First-principles data

| crystal | symmetry | method | result |
|---|---|---|---|
| Gd₂TiO₅ | #62 | r2SCAN | average self-force constant of Gd 208 N/m; average self-force constant of Ti 377 N/m; average self-force constant of O 178 N/m |
| V₂SiO₄ | #62 | r2SCAN+U | average self-force constant of V 223 N/m; average self-force constant of Si 712 N/m; average self-force constant of O 290 N/m |
| Sr₂BiInO₆ | #14 | r2SCAN | average self-force constant of Sr 111 N/m; average self-force constant of Bi 469 N/m; average self-force constant of In 255 N/m; average self-force constant of O 152 N/m |
| Cu₃TaTeS₃ | #160 | r2SCAN | average self-force constant of Cu 72 N/m; average self-force constant of Ta 407 N/m; average self-force constant of Te 139 N/m; average self-force constant of S 162 N/m |
| SrCaAg₂As₂ | #164 | r2SCAN | average self-force constant of Sr 60 N/m; average self-force constant of Ca 55 N/m; average self-force constant of Ag 74 N/m; average self-force constant of As 98 N/m |
| HfVSi₂O₇ | #5 | r2SCAN+U | average self-force constant of Hf 393 N/m; average self-force constant of V 182 N/m; average self-force constant of Si 732 N/m; average self-force constant of O 325 N/m |
| Cs₂SnI₆ double perovskite | - | r2SCAN+rVV10 | average self-force constant of Cs 15 N/m; average self-force constant of Sn 131 N/m; average self-force constant of I 45 N/m |
| K2Te3 | Pnma | r2SCAN+rVV10 | average self-force constant of K 27 N/m; average self-force constant of Te 62 N/m |
| Tl₂PbCu(NO₂)₆ | #69 | r2SCAN | average self-force constant of Tl 16 N/m; average self-force constant of Pb 79 N/m; average self-force constant of Cu 137 N/m; average self-force constant of N 645 N/m; average self-force constant of O 346 N/m |
| KCdZn₂(BO₃)₂F | #163 | r2SCAN | average self-force constant of K 31 N/m; average self-force constant of Cd 147 N/m; average self-force constant of Zn 202 N/m; average self-force constant of B 618 N/m; average self-force constant of O 330 N/m; average self-force constant of F 82 N/m |
| AuAlTe | C2/m | r2SCAN+rVV10 | average self-force constant of Au 119 N/m; average self-force constant of Al 136 N/m; average self-force constant of Te 99 N/m |
| Ba₂Si₅N₈ | #31 | r2SCAN | average self-force constant of Ba 121 N/m; average self-force constant of Si 552 N/m; average self-force constant of N 378 N/m |